Computed values

Task: estimate the GGA-PBE result for wurtzite ZnS.
Answer: conventional cell volume (4 atoms) 82.32 Å³

Task: estimate the MACE-MPA-0 (machine-learned potential) result for tetragonal VZr$_{2}$CN$_{2}$ in I4mm.
Answer: conventional cell volume (12 atoms) 139.6 Å³

Task: estimate the GGA-PBEsol result for rhombohedral MoGeO$_{2}$ in R$\bar{3}$m.
Answer: conventional cell volume (hexagonal axes) 140.3 Å³ and number of atoms in the cell 12

Task: estimate the BLYP result for rhombohedral In$_{2}$Al$_{3}$N$_{4}$As in R3m.
Answer: conventional cell volume (hexagonal axes, Z = 3) 486.5 Å³